Calculated properties

compound, space group, method, remark, result
iron zinc indium nitride (Fe₆ZnInN₂), #166, DFT-r2SCAN, -, total spin moment 0.32 μB/formula unit
MnTaO3F, Cc, r²SCAN+U, -, net moment 0.00 μB/formula unit
Al₇Mn₃ intermetallic, #156, DFT-PBEsol, another spin order may be lower, total spin moment per formula unit 1.49 μB
L10 CoNi, P4/mmm, DFT-PBEsol, -, total magnetic moment per formula unit 2.32 μB
lutetium osmium silicide (LuOs₂Si₂), #139, DFT-r2SCAN, -, magnetic moment per formula unit 0.00 μB
Zn₂SmNd intermetallic, #225, DFT-r2SCAN, another spin order may be lower, total spin moment 9.84 μB/formula unit
MoO(P2O7), P1, r²SCANh, -, magnetic moment 0.00 μB per formula unit
defect chalcopyrite HgAl₂Se₄, -, DFT-r2SCAN, -, net moment per formula unit 0.00 μB
Sr₂Mn₂ZnBi₃ intermetallic, #107, DFT-PBEsol, another spin order may be lower, net magnetisation 7.00 μB per formula unit
Ba2O(OH)2, R-3m, DFT-r2SCAN, -, M_tot per f.u. 0.00 μB
cesium potassium manganese fluoride (Cs₂KMn₃F₁₂), #15, r²SCAN+U, -, M_tot per f.u. 12.00 μB
cesium vanadium molybdenum oxide (CsVMo₂O₈), #164, r²SCAN+U, -, M_tot per f.u. 0.00 μB
In3SbS4, R-3m, r²SCAN+rVV10, -, total magnetic moment 0.00 μB per formula unit
AlSeBr, P21/c, r²SCAN+D4, -, magnetic moment 0.00 μB/formula unit
LaTa₂O₅N, #62, DFT-r2SCAN, -, magnetic moment 0.00 μB/formula unit
niobium ruthenium arsenide (NbRuAs), #46, DFT-r2SCAN, -, magnetic moment 0.00 μB per formula unit
Sr2CrReO6, Fm-3m, DFT-r2SCAN, -, total magnetic moment 1.0 μB/formula unit
lithium zinc fluoride (Li₂ZnF₄), #148, DFT-r2SCAN, -, total spin moment 0.00 μB per formula unit
Cu₉Mg₈Fe₃Sb₄O₂₇, #150, r²SCAN+U, the magnetic order is undecided, net magnetisation 5.00 μB per formula unit
cadmium zinc sulfide (Cd₃ZnS₄), #215, r²SCAN+rVV10, -, magnetic moment per formula unit 0.00 μB
HfTaPb5Te, P4/nmm, DFT-PBEsol, -, net magnetic moment 0.00 μB/formula unit
potassium titanium chromium oxide (K₆TiCrO₇), #7, PBE+U, another spin order may be lower, magnetic moment per formula unit 2.00 μB
LuBi₂O₄I, #123, r²SCAN+rVV10, -, net moment per formula unit 0.00 μB
Ti3TlN, Pm-3m, DFT-r2SCAN, -, total spin moment 0.00 μB per formula unit
MoMn₄Fe₃ intermetallic, #166, DFT-r2SCAN, -, magnetic moment 0.00 μB per formula unit
technetium iron germanide (Tc₂FeGe₃), #65, DFT-r2SCAN, -, magnetic moment 0.00 μB/formula unit
HoSCl, Pmmn, rev-vdW-DF2, another spin order may be lower, net magnetisation 4.00 μB per formula unit
tantalum vanadium antimonide (TaVSb₄), #8, DFT-r2SCAN, -, net magnetic moment 0.00 μB per formula unit
lutetium manganese technetium oxide (Lu₂MnTcO₆), #14, r²SCAN+U, -, net magnetic moment 2.0 μB per formula unit
GeWO4, P213, r²SCAN+U, -, total spin moment 0.00 μB/formula unit
cesium cerium actinium telluride (Cs₃Ce₂AcTe₆), #12, r²SCAN+rVV10, -, net magnetic moment 0.00 μB per formula unit
lithium magnesium aluminum fluoride (LiMgAlF₆), #149, DFT-r2SCAN, -, total spin moment 0.00 μB/formula unit